r2SCAN+U run on Cs2BaU2O7 [I4/mmm] finished: principal EFG component V_zz at the Cs site = 2.00 ×10²¹ V/m², EFG asymmetry parameter η at the Cs site = 0.00, abs(C_Q) for Cs = 0.166 MHz, highest pure quadrupole resonance frequency of cesium = 0.036 MHz, principal EFG component V_zz at the Ba site = -1.70 ×10²¹ V/m², EFG asymmetry parameter η at the Ba site = 0.00
DFT (r2SCAN) run on LaYNi4In2 [No. 25] finished: 11 component of the elastic stiffness tensor in Voigt notation = 149 GPa, 12 component of the elastic stiffness tensor in Voigt notation = 65.7 GPa, 13 component of the elastic stiffness tensor in Voigt notation = 76.1 GPa, 22 component of the elastic stiffness tensor in Voigt notation = 161 GPa, 23 component of the elastic stiffness tensor in Voigt notation = 38.4 GPa, 33 component of the elastic stiffness tensor in Voigt notation = 144 GPa
r2SCAN with HSE06 band edges run on alpha-Si3N4 [No. 159], lithium dopant on a silicon site (LiSi), Wyckoff 6c, x = 0.08, y = 0.51, z = 0, in the chemical potential limit that most favors the defect finished: energy of formation for net charge +3 with the electron chemical potential at the VBM = 6.57 eV, energy of formation for net charge +2 with the electron chemical potential at the VBM = 6.66 eV, energy of formation for net charge 0 with the electron chemical potential at the VBM = 7.01 eV, energy of formation for net charge -1 with the electron chemical potential at the VBM = 8.15 eV, energy of formation for net charge -2 with the electron chemical potential at the VBM = 10.49 eV, energy of formation for net charge -3 with the electron chemical potential at the VBM = 13.38 eV
hybrid DFT (HSE06) run on TlAgInCl6 [No. 5] finished: calculated lowest direct bandgap = 1.15 eV, calculated band gap including spin-orbit coupling = 1.09 eV
DFT (r2SCAN) run on BiTaO4 [Pnna] finished: conduction-band effective mass = 1.10 m_e
DFT (r2SCAN) run on Cu3Au4Al2 [No. 12] finished: free-carrier plasma energy without interband screening = 7.04 eV, minimum unscreened ħω_p over polarizations = 6.66 eV, −ε_1/ε_2 at 633 nm = 1.3, percentage of solar radiation absorbed by an opaque slab = 23 %, fraction of daylight transmitted by a 10-nm-thick film = 34 %, bandwidth of hyperbolic dispersion = 0.00 eV
r2SCAN+rVV10 run on Cd5Ga2Se8 [No. 119] finished: formation energy = -0.70 eV atom⁻¹
r2SCAN+rVV10 run on Cs2Pm2ZrS6 [No. 12] finished: m_e*[010] = 0.41 m_e, electron mass 18° off the [101] direction = 0.83 m_e, electron mass 6° off the [10−1] direction = 1.9 m_e
DFT (r2SCAN) run on Sc2B3C [No. 25] finished: real part of the dielectric function at 633 nm = 6.1, dielectric loss factor ε″ at 633 nm wavelength = 10
r2SCAN+U run on double perovskite Sm2CoMnO6 finished: 11 component of the elastic stiffness tensor in Voigt notation = 285 GPa, 12 component of the elastic stiffness tensor in Voigt notation = 145 GPa, 13 component of the elastic stiffness tensor in Voigt notation = 132 GPa, 22 component of the elastic stiffness tensor in Voigt notation = 245 GPa, 23 component of the elastic stiffness tensor in Voigt notation = 135 GPa, 33 component of the elastic stiffness tensor in Voigt notation = 301 GPa
DFT (r2SCAN) run on AgAuF4(001) surface [No. 140], top layer half a layer of Au, then 2 F finished: E_surf = 0.35 J m-2
DFT (r2SCAN) run on CaGa2Al2 [No. 139] finished: electrical resistivity at 300 K = 24.0 micro-ohm cm
DFT (r2SCAN) run on YAg2F5 [No. 62] finished: upper limit of the phonon spectrum = 461 cm^-1, highest long-wavelength LO phonon frequency ω_LO = 461 cm^-1, average phonon frequency ⟨ω⟩ = 198 cm^-1, Debye characteristic temperature from the first moment of the phonon spectrum = 381 K, largest phonon band gap = 0 cm^-1, ZPVE = 36.9 meV/atom
DFT (r2SCAN) run on Sr3Pt4In2 [C2/m] finished: modulus of elasticity in shear = 26.5 GPa, tensile modulus = 71.0 GPa, Poisson's ratio = 0.34, calculated density = 9.48 g/cc, bulk modulus (K) = 70.8 GPa, universal anisotropy index (5G_V/G_R + K_V/K_R − 6) = 0.38
hybrid DFT (HSE06) run on Ca2ThSi8O20 [I422], Al on Si's site finished: (1−/0) thermodynamic transition level above the valence band edge = 1.51 eV, (1−/0) thermodynamic transition level below the conduction band edge = 5.28 eV
DFT (r2SCAN) run on MnPt7 [I4/mmm], +1.5% uniaxial strain along [001] finished: magnetic moment per atom = 0.00 Bohr magnetons per atom
DFT (r2SCAN) run on Y3AgSnSe7 [No. 173] finished: principal EFG component V_zz at the Ag site = 12.1 ×10²¹ V/m², EFG asymmetry parameter η at the Ag site = 0.00, principal EFG component V_zz at the Y site = -4.51 ×10²¹ V/m², EFG asymmetry parameter η at the Y site = 0.29, principal EFG component V_zz at the Sn site = -2.58 ×10²¹ V/m², EFG asymmetry parameter η at the Sn site = 0.00
DFT (r2SCAN) run on Nb2W3Mo2 [No. 12] finished: ε_2^inter(3 eV) = 22, ε_2^inter(5 eV) = 24
hybrid DFT (HSE06) run on C3H6NNaO4 [No. 14] finished: calculated band gap E_g = 4.99 eV
r2SCAN+U+rVV10 run on Rb3AgMn2Cl9 [No. 164] finished: saturation magnetisation μ_0M_s = 0.28 T, spin polarization at E_F = 100 %
DFT (r2SCAN) run on SrAu2Sn2 [No. 12] finished: free-carrier plasma energy without interband screening = 5.59 eV, minimum unscreened ħω_p over polarizations = 5.30 eV, first (lowest) plasmon energy = 12.10 eV, −ε_1/ε_2 at 633 nm = 0.15, percentage of solar radiation absorbed by an opaque slab = 40 %, fraction of daylight transmitted by a 10-nm-thick film = 30 %
DFT (r2SCAN) run on Hf3Re2Tl [P4/mmm] finished: principal EFG component V_zz at the Re site = 16.6 ×10²¹ V/m², EFG asymmetry parameter η at the Re site = 0.00, abs(C_Q) for Re = 779 MHz, highest pure quadrupole resonance frequency of rhenium = 234 MHz, principal EFG component V_zz at the Tl site = -4.48 ×10²¹ V/m², EFG asymmetry parameter η at the Tl site = 0.00
DFT (r2SCAN) run on Hf4AlSi [No. 97] finished: real part of the dielectric function at 633 nm = 4.2, dielectric loss factor ε″ at 633 nm wavelength = 16
r2SCAN+rVV10 run on CsMgZnCl5 [No. 15] finished: principal EFG component V_zz at the Cs site = 6.92 ×10²¹ V/m², EFG asymmetry parameter η at the Cs site = 0.16, abs(C_Q) for Cs = 0.574 MHz, highest pure quadrupole resonance frequency of cesium = 0.123 MHz, principal EFG component V_zz at the Mg site = -1.80 ×10²¹ V/m², EFG asymmetry parameter η at the Mg site = 0.96